Q: What does GGA-PBE give for PaNTe (space group P4/nmm)?
A: The theoretical density is 9.02 g cm⁻³ and the cohesive energy is 6.43 eV per atom.

Task: estimate the r2SCAN+rVV10 with independent particles and HSE06's gap, at long wavelengths result for NbSe2Cl2 (space group C2/m).
Answer: static birefringence Δn (IPA) 0.227 and long-wavelength refractive index (IPA) 2.60

Task: estimate the GGA-PBEsol result for PdIn (space group Pm3̄m).
Answer: electron-phonon interaction constant lambda 0.549 and electronic mean free path ℓ at 300 K 7.893 nm

Q: What does r2SCAN+U give for Co₂VO₄ (space group I4₁/amd)?
A: The theoretical density is 5.27 g cm⁻³.

Measurements on OsP4 (r (CdP4 type), P21/c) find a density of 6.78 g/cm³ (298 K, X-ray density).
Q: What does r²SCAN give for OsP₄ (space group P4₁2₁2) (non-spin-polarized)?
A: The theoretical density is 6.72 g cm⁻³ and the cohesive energy is 4.78 eV per atom.

Task: estimate the r2SCAN+U result for K₂Co₃V₂O₈(OH)₂ (space group C2/m).
Answer: theoretical density 3.76 g cm⁻³ and energy relative to competing phases -36 meV/atom

Task: estimate the GGA-PBEsol result for an As-for-Se substitution in wurtzite ZnSe (space group P6₃mc) (site fraction 1/18).
Answer: lattice parameter along the a axis 3.964 Å, lattice constant c 6.555 Å, avg. dopant–NN distance (4 neighbors) 2.384 Å and ΔV/V (per-atom volumes) -0.119 %

Q: What does GGA-PBEsol give for Mo₂AsP (space group P6̄m2) (fixed Ta₂AsP cell)?
A: The phonon resistivity ρ_ph perpendicular to c at T = 300 K is 21.06 uOhm cm, the phonon-limited resistivity along the c axis at 300 K is 13.88 uOhm cm, the electron-phonon interaction constant lambda is 0.329 and the electronic mean free path ℓ at 300 K is 6.703 nm.